Simulation summary

Task: estimate the r2SCAN result for Pt3Pd12Mn in P4/mmm.
Answer: energy above hull 21 meV/atom, cohesive energy 4.45 eV/atom, states at Fermi level 1.33 per eV per atom, unenhanced Sommerfeld coefficient 50.2 mJ/(mol K²), density 13.29 g/cm³ and formation energy with spin-orbit coupling -0.113 eV/atom

Task: estimate the r2SCAN result for ScLaP in I4/mmm.
Answer: lowest optical phonon at the zone centre (negative if imaginary) 95.27 cm⁻¹, mean linear thermal expansion coefficient at 300 K 13.48 10⁻⁶/K, mean Grüneisen parameter at 300 K 1.776, heat capacity at constant pressure at 300 K 74.67 J/(mol K) and entropy at 298.15 K 105.27 J/(mol K)

Q: What does r2SCAN give for W3Nb2Ta in P4/mmm?
A: The energy above hull is 23 meV/atom, the cohesive energy is 7.51 eV/atom, the states at Fermi level is 0.66 per eV per atom, the unenhanced Sommerfeld coefficient is 9.30 mJ/(mol K²), the density is 15.12 g/cm³ and the formation energy with spin-orbit coupling is -0.053 eV/atom.

Q: What does PBEsol+DMFT give for the (110) surface plane of Co2VMg in P4/mmm (4.0 Å film)?
A: The electronic heat capacity coefficient γ is 20.544 mJ/(mol K²).

Task: estimate the r2SCAN result for ZnNiCa3 in C2/m.
Answer: energy above hull 61 meV/atom, cohesive energy 2.57 eV/atom, states at Fermi level 0.65 per eV per atom, unenhanced Sommerfeld coefficient 7.60 mJ/(mol K²) and density 3.06 g/cm³

Q: What does r2SCAN give for RuMnAs2 in Pmn21?
A: The energy above hull is 54 meV/atom, the cohesive energy is 4.19 eV/atom, the states at Fermi level is 0.46 per eV per atom, the unenhanced Sommerfeld coefficient is 4.36 mJ/(mol K²) and the density is 8.08 g/cm³.

Task: estimate the r²SCAN+rVV10 result for Np2PaRb3Se6 in C2/m.
Answer: energy above hull 13 meV/atom, cohesive energy 4.66 eV/atom, states at Fermi level 0.45 per eV per atom, unenhanced Sommerfeld coefficient 12.7 mJ/(mol K²) and density 6.29 g/cm³

Q: What does PBEsol+DMFT give for Ni2Pt3Ba in P6/mmm?
A: The electronic heat capacity coefficient γ is 23.388 mJ/(mol K²).

Q: What does r²SCAN+U give for PtMnF6 in R-3?
A: The isochoric heat capacity (50 K) is 36.0 J/(mol K), the isochoric heat capacity (100 K) is 84.0 J/(mol K), the isochoric heat capacity (200 K) is 139.2 J/(mol K), the isochoric heat capacity (298 K) is 164.8 J/(mol K), the isochoric heat capacity (600 K) is 189.6 J/(mol K) and the isochoric heat capacity (1000 K) is 196.0 J/(mol K).

Q: What does r²SCAN+rVV10 give for Tl2U2SnSe6 in C2/m?
A: The energy above hull is 18 meV/atom, the cohesive energy is 4.35 eV/atom, the states at Fermi level is 0.20 per eV per atom, the unenhanced Sommerfeld coefficient is 5.3 mJ/(mol K²), the density is 7.07 g/cm³ and the formation energy with spin-orbit coupling is -1.020 eV/atom.

Task: estimate the r²SCAN+rVV10 result for UMg2Na3Te6 in C2/m.
Answer: vibrational entropy (50 K) 85 J/(mol K), vibrational entropy (100 K) 217 J/(mol K), vibrational entropy (200 K) 398 J/(mol K), vibrational entropy (298 K) 512 J/(mol K), vibrational entropy (600 K) 719 J/(mol K) and vibrational entropy (1000 K) 871 J/(mol K)

Task: estimate the r2SCAN result for RhScSi2 in Pnma.
Answer: isochoric heat capacity (50 K) 11.6 J/(mol K), isochoric heat capacity (100 K) 41.6 J/(mol K), isochoric heat capacity (200 K) 75.6 J/(mol K), isochoric heat capacity (298 K) 87.6 J/(mol K), isochoric heat capacity (600 K) 96.4 J/(mol K) and isochoric heat capacity (1000 K) 98.4 J/(mol K)

Q: What does PBEsol+DMFT give for Cu4AgCo in Amm2 (1 + 1 superlattice)?
A: The electronic heat capacity coefficient γ is 25.434 mJ/(mol K²).

Task: estimate the PBEsol+DMFT result for Fe3Cu2 in R-3m (remark: not the ground state).
Answer: electronic heat capacity coefficient γ 29.685 mJ/(mol K²)

Q: What does PBEsol+DMFT give for Mo2Si in I4/mcm?
A: The electronic heat capacity coefficient γ is 5.976 mJ/(mol K²).

Q: What does r2SCAN give for CuMnY2C in P4/mmm?
A: The energy above hull is 16 meV/atom, the cohesive energy is 4.89 eV/atom, the states at Fermi level is 0.40 per eV per atom, the unenhanced Sommerfeld coefficient is 4.70 mJ/(mol K²) and the density is 5.48 g/cm³.